Simulation summary

At the r2SCAN+rVV10 level, orthorhombic Br₅ClCsRb (space group Pmn2₁) shows a total spin moment of 0.00 μB/formula unit.
At the DFT-PBE level, tetragonal B₂Ni₄Si₇ (space group P4̄2m) shows a total spin moment of 0.00 μB/formula unit.
According to DFT-r2SCAN, tetragonal BaN₂Ta (space group P4/nmm) (remark: the magnetic order is undecided) has a total spin moment of 0.41 μB/formula unit.
At the DFT-PBEsol level, hexagonal GeMn₃N₂ (space group P6₃/mmc) (remark: another spin order may be lower) shows a total spin moment of 4.13 μB/formula unit.
At the DFT-HSE06 level, tetragonal MnPd₂Pt (space group P4/mmm) (remark: other calculations of this phase find no net moment) shows a total spin moment of 5.15 μB/formula unit.
At the DFT-r2SCAN level, orthorhombic Al₂As₃Na₃ (space group Pmmn) shows a total spin moment of 0.00 μB/formula unit.
At the DFT-PBEsol level, cubic GaLa₃ (space group Pm3̄m) shows a total spin moment of 0.00 μB/formula unit.
At the DFT-r2SCAN level, UCuPN (space group P4/nmm) shows a total spin moment of 1.06 μB/formula unit.
At the DFT-r2SCAN level, orthorhombic GdHOS (space group Pnma) shows a total spin moment of 0.00 μB/formula unit.
At the r2SCAN+rVV10 level, monoclinic K₂NpSe₄Sn (space group P2/m) shows a total spin moment of 0.00 μB/formula unit.
At the DFT-PBE level, magnetite (ferroferric oxide) shows a total spin moment of 4.00 μB/formula unit.
According to DFT-PBEsol, TiMnO4 (space group Cmmm) (remark: other calculations of this phase find no net moment) has a total spin moment of 3.0 μB/formula unit.
At the r2SCAN+rVV10 level, orthorhombic CrMnTe₃Zn (space group Imm2) shows a total spin moment of 4.00 μB/formula unit.
According to LDA (VWN), BaMnAs (space group P4/nmm) (remark: other calculations of this phase find no net moment) has a total spin moment of 1.81 μB/formula unit.
According to rVV10, orthorhombic Nb₃S₈V (space group Imm2) (remark: another spin order may be lower) has a total spin moment of 1.76 μB/formula unit.
At the DFT-r2SCAN level, trigonal CrIn₂₈Mg₃N₃₂ (space group P3m1) shows a total spin moment of 0.00 μB/formula unit.